At the PET-OMat-S (machine-learned potential) level, ordered LaRh2Ga0.5Al1.5 (No. 115) shows a volume of 19 Å³ per atom.
At the r2SCAN+SOC level, WFe3 (No. 71) shows a magnetic anisotropy constant of 1.50 MJ/m³, a magnetic anisotropy field of 2.6 T, a magnetic hardness parameter of 0.96, a bound on the energy product of 411 kJ/m³ and a spin magnetisation of 1.44 T.
According to r2SCAN+rVV10, the (12-31) surface of Ti3Ru3P2S (P-6) has a surface energy of 2.1 J/m².
At the DFT (r2SCAN) level, LiSr2ReN4 (No. 11) shows a theoretical least direct gap with spin-orbit coupling of 2.22 eV.